r2SCAN run on monoclinic Mg3Lu2ScN3O3 [C2/m] finished: volume of the unit cell = 274.4 Å³, number of formula units Z = 2, volume per atom = 11.43 Å³
PBEsol run on monoclinic Ti2TaC2 [C2/c] finished: unit cell volume = 243.8 Å³, number of atoms in the cell = 20, volume per atom = 12.19 Å³
PET-OMAD-S (machine-learned potential) run on hexagonal LaH2F [P6/mmm] finished: unit cell volume = 68.47 Å³, number of atoms in the cell = 4, volume per atom = 17.12 Å³
PBEsol run on trigonal LaAsIn2O6 [P-3m1] finished: cell volume = 143.8 Å³, number of formula units Z = 1
MACE-MPA-0 (machine-learned potential) run on monoclinic Pt3Ni3Ge4 [Cm] finished: unit cell volume = 298.4 Å³, number of formula units Z = 2
PBEsol run on monoclinic K2SnI6 [P2_1/c] finished: unit cell volume = 720.7 Å³, number of formula units Z = 2, volume per atom = 40.04 Å³
PBE run on trigonal InAlNSb [P3m1] finished: volume of the conventional unit cell = 88.46 Å³, number of atoms in the cell = 4, volume per atom = 22.11 Å³
PBEsol run on monoclinic SiO2 (silicon dioxide) [C2] finished: cell volume = 417.1 Å³, number of formula units Z = 8, volume per atom = 17.38 Å³
r2SCAN+rVV10 run on orthorhombic Ta3Pd6Hg2 [Immm] finished: unit cell volume (Z = 6) = 1109 Å³, volume per atom = 16.81 Å³
PBEsol run on In3GaN4 [Cm] finished: unit cell volume = 229.3 Å³, number of atoms in the cell = 16, volume per atom = 14.33 Å³
SevenNet-l3i5 (machine-learned potential) run on cubic CaCuH3 [Pm-3m] finished: unit cell volume (Z = 1) = 46.47 Å³, volume per atom = 9.294 Å³
HSE06 run on orthorhombic Au4Li2Pd [Immm] finished: volume of the unit cell = 224.9 Å³, number of atoms in the cell = 14
PBEsol run on tetragonal Fe2PdPt5 [I4/mmm] (remark: not the ground state) finished: conventional cell volume (16 atoms) = 228.3 Å³
r2SCAN run on NaLuAs2O6 [R3] finished: cell volume V (hexagonal axes) = 402.9 Å³, number of atoms in the cell = 30
B3LYP run on triclinic Y4Al3GaO12 [P-1] finished: volume of the conventional unit cell (20 atoms) = 212.2 Å³
MEAM (force field) run on hexagonal LiMg2 [P6_3/mmc] finished: unit-cell volume = 130.0 Å³, number of atoms in the cell = 6